DFT results

PET-MAD-S 1.6 (machine-learned potential) gives Ru7Rh (space group Cmm2) a conventional cell volume of 216.7 Å³ and a number of formula units Z of 2.